Computed values

According to GGA-PBEsol, Fe4Co8Al3Si (Pm-3m) has a cell volume of 176.4 Å³, a number of formula units Z of 1 and a volume per atom of 11.02 Å³.

According to GGA-PBEsol, PtAl (Pmmn) has a unit cell volume of 58.89 Å³ and a number of atoms in the cell of 4.

According to HISS, In3Al3P5As (Cm) has a volume of the unit cell of 552.3 Å³ and a number of atoms in the cell of 24.

At the rVV10 level, boron phosphide (R3m) shows a unit cell volume (hexagonal axes, Z = 3) of 100.2 Å³.